* Os3Al2Si3 (space group P-1): r2SCAN shifted to the HSE06 gap theoretical absorption onset energy minus bandgap 0.06 eV, energy at which direct absorption first reaches 10 per micrometre 1.81 eV, α<sub>dir</sub>(589 nm) 14 per μm, limiting efficiency of a 0.5-micrometre-thick solar cell based on the direct absorption spectrum 30.3 %
* L12 Pd3Sn (space group Pm-3m): DFT-r2SCAN closest Pd–Pd contact distance 2.83 Å, Pd–Sn nearest-neighbor distance 2.83 Å
* Sr<sub>2</sub>CePtO<sub>6</sub> (space group P2<sub>1</sub>/c): DFT-r2SCAN n-type DOS effective mass 46 m_0, CB effective density of states at 300 K 7.7e+21 cm⁻³, E<sub>CB2</sub> − E<sub>CB1</sub> 0.00 eV, m<sub>h</sub>* 2.6 m_0, m<sub>h</sub>* (DOS) 5.7 m_0, 300 K effective density of valence-band states N<sub>V</sub> 3.4e+20 cm⁻³
* arsenic(III) selenide (space group C2/m), uniaxial [010] strain of -1.5%, laterally clamped: rVV10 (remark: without LO-TO splitting) highest Γ-point phonon frequency 230 cm-1
* Y<sub>3</sub>NS<sub>2</sub> (space group Immm): DFT-r2SCAN CIE L* 65, CIELAB a* (+ red, − green) 15, b* (CIELAB color) 45, C*<sub>ab</sub> 48
* Ni2RhZn2 (space group C2/m): DFT-r2SCAN CIE L* 82, CIELAB a* (+ red, − green) 0.00, b* (CIELAB color) 2, C*<sub>ab</sub> 2
* Cs<sub>7</sub>Ag<sub>4</sub> (space group C2/m): DFT-PBEsol shear elastic modulus 2 GPa, modulus of elasticity 6 GPa
* C<sub>14</sub>H<sub>11</sub>LiO<sub>4</sub> (space group P-1): r2SCAN+rVV10 elastic stiffness constant C<sub>11</sub> 27.2 GPa, elastic stiffness constant C<sub>12</sub> 10.2 GPa, elastic stiffness constant C<sub>13</sub> 7.7 GPa, elastic stiffness constant C<sub>22</sub> 16.1 GPa, elastic stiffness constant C<sub>23</sub> 10.2 GPa, elastic stiffness constant C<sub>33</sub> 27.0 GPa
* AgNi<sub>2</sub>InSb (space group P3m1): DFT (LDA) formation enthalpy -0.16 eV per atom
* ScPuBr<sub>5</sub> (space group P2<sub>1</sub>/m): r2SCAN+rVV10 electron effective mass at 14° from the a axis 3.9 m_0, electron mass parallel to the b-axis 4.4 m_0, effective mass of electrons at an angle of 14° to the normal of the ab plane 13 m_0
* Sc3Se2S2 (space group C2/m): DFT-r2SCAN B<sub>0</sub> 63 GPa
* Rb2AcPuO6 (space group Fm-3m): r2SCAN+U mean Bader effective charge Q<sub>B</sub> of Rb 0.86 e, mean Bader effective charge Q<sub>B</sub> of Ac 2.31 e, mean Bader effective charge Q<sub>B</sub> of Pu 2.76 e, mean Bader effective charge Q<sub>B</sub> of O -1.13 e